Computed values

With r2SCAN+rVV10 shifted to the HSE06 gap, we obtain for K3Sr2Cl7 (space group I4/mmm) a refractive index in the long-wavelength limit of 1.55, a clamped-ion dielectric permittivity ε(∞) of 2.40, a real refractive index (589 nm) of 1.57, a static electronic birefringence of 0.005, a double refraction for 589 nm light of 0.005 and an Abbe coefficient of 44.

Calculations on C15H14BrNO4 (space group #1) with r2SCAN+rVV10 yield a C–H nearest-neighbor distance of 1.08 Å, a C–O nearest-neighbor distance of 1.20 Å, a C–N nearest-neighbor distance of 1.35 Å, a C–C nearest-neighbor distance of 1.38 Å and a C–Br nearest-neighbor distance of 1.97 Å.

With r2SCAN+rVV10, we obtain for AlGeBi (space group #6) a theoretical density of 6.78 g/cm^3, a formation energy with respect to competing phases of 57 meV/atom, an E_coh per atom of 3.39 eV/atom and a total DOS at the Fermi energy of 0.22 per eV per atom.

With HSE06, we obtain for the silver zinc tin sulfide Ag2ZnSnS4 (space group #121) a calculated band gap of 1.35 eV.

Calculations on BiMnO5As (010) (space group #2) (terminated by a half-occupied layer of O over a half-occupied layer of Bi, a half-occupied layer of Bi, a half-occupied layer of O and O) with r2SCAN+U yield a site-projected magnetic moment of the outermost Mn atoms of 4.12 μB.

With r2SCAN + SOC, we obtain for mobile holes (h⁺) in yttrium silver molybdenum oxide YAgMo2O8 (space group #12) a Seebeck coefficient (1e+18 cm⁻³ doping, 900 K) of 770 uV/K, a Seebeck coefficient (1e+19 cm⁻³ doping, 900 K) of 572 uV/K, a Seebeck coefficient (1e+20 cm⁻³ doping, 900 K) of 373 uV/K and a Seebeck coefficient (1e+21 cm⁻³ doping, 900 K) of 173 uV/K.

With r2SCAN+rVV10, we obtain for a-Al–La–O (28.8 at.% Al, 11.2 at.% La and 60 at.% O) (remark: a learned potential made the glass) a density (d) of 4.288 g/cm^3, a Young's modulus E of 119.144 GPa, a mean coordination of the cations of 5.229, an average bond distance of 2.080 Å and an energy of formation of -3.396 eV/atom.

With DD-RSH-CAM with spin-orbit coupling, we obtain for ordered Mg0.75Zn0.25Se (space group #215) a calculated DD-RSH-CAM minimum direct gap minus fundamental gap of 0.00 eV.